First-principles data

Calculations on Sc5RuRh4 in P4/mmm with r²SCAN yield a L* of 72, a CIE a* of 8, a CIELAB yellow-blue coordinate b* of 13 and a C*_ab of 15.
Calculations on LaRhBi2 in I4/mmm with r2SCAN+rVV10 yield a L* of 76, a CIE a* of 2, a CIELAB yellow-blue coordinate b* of 4 and a C*_ab of 4.